- pyrochlore Bi2Ir2O7: r²SCAN-L cell volume V (88 atoms) 1123 Å³, volume per atom 12.77 Å³
- Sm2Ga2Te (R-3m): HSE unit cell volume (hexagonal axes) 381.1 Å³, number of atoms in the cell 15